orthorhombic Ni-Pd-Cu compound Ni3PdCu (Cmcm, No. 63) | EAM (force field) | unit cell volume (20 atoms) 239.9 Å³